DFT results

[r2SCAN+rVV10] La2Zr2O5Te2 (#139): stiffness matrix element C11 = 185 GPa, stiffness matrix element C12 = 51.9 GPa, stiffness matrix element C13 = 43.2 GPa, stiffness matrix element C33 = 48.6 GPa, stiffness matrix element C44 = 30.5 GPa, stiffness matrix element C66 = 83.9 GPa
[DFT (r2SCAN)] Y3CuS2 (#71): stiffness matrix element C44 = 30.1 GPa, stiffness matrix element C55 = 69.2 GPa, stiffness matrix element C66 = 31.9 GPa
[r2SCAN+rVV10] C8H14CuN4O6 (#4): stiffness matrix element C46 = -3.7 GPa
[DFT (r2SCAN)] Na3OBr (Pm-3m): stiffness matrix element C11 = 74.7 GPa, stiffness matrix element C12 = 16.8 GPa, stiffness matrix element C44 = 23.4 GPa